When Sc2HfAlN [P4/mmm] is calculated with DFT (r2SCAN), the dNN(Hf–N) is 2.19 Å, the dNN(Sc–N) is 2.19 Å and the dNN(Hf–Al) is 3.10 Å.